IrBiS (No. 14)
functional: DFT (r2SCAN)
theoretical bandgap energy: 0.1 eV

ordered In$_{0.5}$Ga$_{0.5}$P$_{0.25}$As$_{0.75}$ (No. 35)
functional: DFT (PBEsol)
remark: doubtful: the gap is so narrow that the bands may be crossed or inverted
theoretical bandgap energy: 0.0 eV

BaRbP (No. 216), keeping the KBaP lattice
functional: RS-DDH
theoretical bandgap energy: 1.9 eV

Y3PSbAs (P4/mmm), 1 + 1 superlattice
functional: MN12-SX
theoretical bandgap energy: 0.0 eV